Within r²SCAN, hexagonal thulium gold oxide TmAuO₂ (P6₃/mmc) (remark: 4f moments left out) is found to have a net magnetic moment per f.u. of 0.00 μB. tetragonal strontium calcium ruthenium oxide SrCaRuO₄ (I4mm) was studied in RPBE (remark: doubtful), where its net magnetic moment per f.u. equals 0.19 μB. Within r²SCAN, hexagonal Fe₃Sn is found to have a net magnetic moment per f.u. of 7.98 μB. cubic RbTi₂(PO₄)₃ (P2₁3) was studied in r²SCAN, where its net magnetic moment per f.u. equals 0.00 μB. Within r²SCAN, tetragonal Li₂Ni₃Al₂ intermetallic (I4/mmm) is found to have a net magnetic moment per f.u. of 0.00 μB. monoclinic thallium chromium telluride TlCr₂Te₄ (C2/m) was studied in r²SCAN+rVV10 (remark: the magnetic order is undecided), where its net magnetic moment per f.u. equals 5.51 μB. tetragonal calcium zinc oxide Ca₅ZnO₆ (P4/mmm) was studied in r²SCAN, where its net magnetic moment per f.u. equals 0.00 μB. monoclinic rubidium indium oxide RbInO (C2/m) was studied in vdW-DF3-opt2, where its net magnetic moment per f.u. equals 0.00 μB. Within r²SCAN+rVV10, pyrochlore Hg₂Nb₂O₇ is found to have a net magnetic moment per f.u. of 0.00 μB. Within r²SCAN+rVV10, rhombohedral TlAsO₃ (R3̄) is found to have a net magnetic moment per f.u. of 0.00 μB. Within HSE06, monoclinic lithium titanium tin oxide Li₄Ti₃Sn₂O₁₂ (C2/c) is found to have a net magnetic moment per f.u. of 0.00 μB. GaV3O9 (C2/c) was studied in r²SCAN+U, where its net magnetic moment per f.u. equals 0.00 μB.